[r²SCAN] CsCl-type CsI: conventional cell volume = 98.21 Å³, number of formula units Z = 1
[r²SCAN+rVV10] LuAl₃C₃ (lutetium aluminum carbide) (P6₃/mmc, #194): conventional cell volume = 168.6 Å³, number of formula units Z = 2
[r²SCAN] Al₂PSb (Pmc2₁, #26): conventional cell volume (8 atoms) = 197.0 Å³
[PET-MAD-S 1.6+D3(BJ) (machine-learned potential)] InGa₂P₂Sb (Imm2, #44): conventional cell volume (12 atoms) = 291.0 Å³, volume per atom = 24.25 Å³
[r²SCAN] La₂IrGe₃ (lanthanum iridium germanide) (Fmmm, #69): conventional cell volume = 1105 Å³, number of atoms in the cell = 48
[r²SCAN] intermetallic Zr₆ZnAl (P4/mmm, #123): conventional cell volume (Z = 1) = 165.8 Å³
[PET-OMat-S (machine-learned potential)] Cu₂MnGaSe₄ (copper manganese gallium selenide) (I4̄, #82): conventional cell volume (16 atoms) = 358.9 Å³
[PET-MAD-S 1.6 (machine-learned potential)] TiMo (P21/m): conventional cell volume = 64.25 Å³, number of formula units Z = 2
[r²SCAN+U] MnCr8Hf7F48 (P-1): conventional cell volume (64 atoms) = 974.7 Å³
[OFR2] Ni3In2Ge (P6/mmm): conventional cell volume (6 atoms) = 95.02 Å³
[r²SCAN] Ti2Ta3B6 (Amm2): conventional cell volume = 228.1 Å³, number of atoms in the cell = 22
[r²SCAN+U] Ba₃Np₂PuO₉ (barium neptunium plutonium oxide) (P3̄m1, #164): conventional cell volume = 261.6 Å³, number of formula units Z = 1, volume per atom = 17.44 Å³
[r²SCAN] U₄Os₇Si₆ (uranium osmium silicide) (Im3̄m, #229): conventional cell volume (Z = 2) = 554.5 Å³
[r²SCAN] NbRuP (niobium ruthenium phosphide) (Pnma, #62): conventional cell volume = 169.1 Å³, number of atoms in the cell = 12, volume per atom = 14.09 Å³
[PBEsol] rock-salt TlCl (Fm-3m): conventional cell volume = 252.6 Å³, number of formula units Z = 4
[r²SCAN+rVV10] La₇CuBr₁₂ (lanthanum copper bromide) (R3̄, #148): conventional cell volume (hexagonal axes) = 2055 Å³, number of formula units Z = 3
[r²SCAN+rVV10] CaCd3Br8 (R-3m): conventional cell volume (hexagonal axes) = 1066 Å³, number of formula units Z = 3
[r²SCAN+rVV10] Hg₃TcO₆ (mercury technetium oxide) (P1̄, #2): conventional cell volume (Z = 2) = 347.0 Å³
[PET-MAD-S 1.6 (machine-learned potential)] intermetallic V₂Rh₂ZnIn (P4mm, #99): conventional cell volume = 89.73 Å³, number of formula units Z = 1
[r²SCAN+rVV10] AgTeO4 (P2/m): conventional cell volume (6 atoms) = 78.42 Å³
[WC] Li₂SeO (P6₃mc, #186): conventional cell volume (Z = 2) = 107.8 Å³
[PBEsol] intermetallic BaGa₆ (Cmcm, #63): conventional cell volume = 599.3 Å³, number of atoms in the cell = 28, volume per atom = 21.40 Å³
[rigid-ion Morse (force field)] MgZnO₂ (magnesium zinc oxide) (P4mm, #99): conventional cell volume = 111.5 Å³, number of atoms in the cell = 12
[PBEsol] Ge5S2Se3 (R-3m): conventional cell volume (hexagonal axes) = 614.4 Å³, number of formula units Z = 3